Computed values

Task: estimate the r²SCAN+U result for Ba2VO(PO4)2 (space group C2/c, no. 15).
Answer: magnetic transition temperature from mean-field theory (MFT) 1.6 K and Weiss temperature θ_W 1.6 K

Q: What does HSE give for BaPd2SnSe4 (space group I-42m)?
A: The theoretical E_g (with SOC) is 0.00 eV.

Task: estimate the PET-OMAD-S (machine-learned potential) result for Mo3AlGa2Sb3 (space group Fmm2, no. 42) (-0.8% biaxial strain in the (100) plane).
Answer: mean atomic volume 17 Å^3/atom

Q: What does r²SCAN give for Ba4AgCuO6 (space group Cmcm)?
A: The wavenumber shift per unit pressure of the highest-lying mode is 5.4 cm-1/GPa, the mode Grüneisen parameter γ(ω_max) is 0.72, the γ_min for phonon modes with ω ≥ 50 cm-1 is 0.2 and the bulk modulus of elasticity is 80 GPa.

Task: estimate the r²SCAN result for Cs3Bi(PO4)2 (space group P-3m1, no. 164).
Answer: energy spacing of the two uppermost valence bands 0.00 eV

Q: What does r²SCAN+rVV10 give for LaNbO4(110) with a Ta3Al2C(100) overlayer?
A: The minimum interfacial distance is 1.84 Å and the interface dipole potential is 2.46 eV.

Q: What does r²SCAN+rVV10 give for a random alloy of Sn0.952Pt0.048Se2 (space group P-3m1)?
A: The mean Sn–Se NN distance is 2.71 Å and the mean Pt–Se NN distance is 2.52 Å.

Q: What does r²SCAN give for La3Al2Si2 (space group Immm, no. 71) (remark: metallic, and in good metals electrons carry most of the heat)?
A: The Pugh's ductility index (B/G) is 1.45, the longitudinal wave speed c_L is 5.20 km/s, the transverse acoustic velocity is 3.12 km/s, the Debye sound velocity v_D is 3.45 km/s, the Debye temperature is 347 K and the theoretical minimum κ_L is 0.73 W/(m K).

Task: estimate the r²SCAN result for TiRu6P4 (space group P-6m2, no. 187).
Answer: mass density 8.74 g cm⁻³, formation energy with respect to competing phases 34 meV/atom, cohesive energy E_c 5.76 eV/atom and N(E_F) 0.37 per eV per atom

Q: What does r²SCAN with HSE06 band edges give for the point defect Au_i in fischesserite Ag3AuSe2 (in the growth that favours it most)?
A: The ΔE_f(q = +1) with the Fermi energy at the VBM is 0.33 eV and the ΔE_f(q = 0) with the Fermi energy at the VBM is 1.21 eV.

Task: estimate the r²SCAN result for Na2PdO2 (space group Cmc2_1, no. 36).
Answer: formation energy relative to the convex hull 8 meV/atom, cohesive energy E_c 3.61 eV/atom and mass density 4.75 g cm⁻³
Measurements on Na2PdO2 (orthorhombic) find a density of 4.6 g/cm³ (X-ray density, X-ray diffraction).

Task: estimate the r²SCAN result for Hf12In3Bi (space group P4/mmm, no. 123).
Answer: width of the hyperbolic frequency range 0.00 eV and average interband ε₂ between 800 and 2500 nm 51

Task: estimate the r²SCAN with HSE06 band edges result for Li on Mg's site in BaMgO2 (space group Cmcm) (remark: further charges may be stable).
Answer: FWHM at 300 K of the luminescence from electron capture by a centre of charge 0 0.56 eV

Task: estimate the HSE06+D3 result for Er2TeS2 (space group Immm, no. 71) (remark: 4f moments left out).
Answer: magnetic moment 0.0 μB/atom

Q: What does PBEsol+D3(BJ) give for N2Se3O (space group Cc, no. 9) (remark: doubtful)?
A: The electron band mass is 2.69 m0.

Q: What does r²SCAN give for Y3Pt5 (space group Cmcm)?
A: The imaginary dielectric function ε_2 (interband only) at 3 eV is 13 and the imaginary dielectric function ε_2 (interband only) at 5 eV is 7.4.

Q: What does r²SCAN+rVV10 shifted to the HSE06 gap give for NH4CuWSe4 (space group P1, no. 1)?
A: The refractive index at 589 nm for light polarized nearly perpendicular to the ab plane is 3.16, the refractive index at 589 nm in a direction 39° from the b axis is 3.24 and the refractive index for 589 nm light polarised at an angle of 14° to the a-axis is 3.48.

Task: estimate the r²SCAN result for Na2YScSe3S (space group Pm, no. 6).
Answer: theoretical electronic band gap 1.9 eV

Task: estimate the r²SCAN with HSE06's shift result for amorphous Si0.73Y0.27O0.78N0.72 (remark: a learned potential made the glass).
Answer: theoretical optical band gap E_g from the Tauc plot 4.661 eV and n at 633 nm 1.919

Task: estimate the r²SCAN result for Mn2Se3 (space group R-3, no. 148).
Answer: bulk modulus K 46 GPa

Task: estimate the HSEsol result for the point defect Rh_Cu^{×} (site 3 of 3) in Rh3Cu5 (space group R-3m, no. 166) (32-atom cell).
Answer: density of states within about 0.4 eV of the Fermi energy 0.641 states/eV per atom

Q: What does SCAN0 give for ordered In0.25Al0.75P0.5Sb0.5 (space group Cm, no. 8)?
A: The mean atomic volume is 25 Å^3/atom.

Q: What does r²SCAN+rVV10 give for NiV2S6 (space group C2/m, no. 12)?
A: The CIE L* is 69, the a* (CIELAB colour) is 2, the b* (CIELAB color) is 1 and the chroma in the CIE L*a*b* colour space is 3.

Task: estimate the MACE-MPA-0 (machine-learned potential) result for ordered Cd0.4Zn0.6S0.4Te0.6 (space group R3m, no. 160) (at 1.5 GPa).
Answer: lowest zone-center optical phonon frequency (negative if imaginary) 21.11 1/cm